First-principles data

## Ga4AlAs2Sb3 (Imm2)
DFT (r2SCAN) results
unit cell volume: 528.1 Å³
number of atoms in the cell: 20

## ErRuSn (Imm2)
DFT (PBE) results
unit cell volume: 749.9 Å³
number of atoms in the cell: 36

## lanthanum fluoride selenide (P6_3mc)
SevenNet-0 (machine-learned potential) results
unit cell volume: 151.4 Å³
number of atoms in the cell: 6

## Al3B5Sb8 (P3m1)
PBE+D3(BJ) results
unit cell volume: 325.2 Å³
number of formula units Z: 1
volume per atom: 20.32 Å³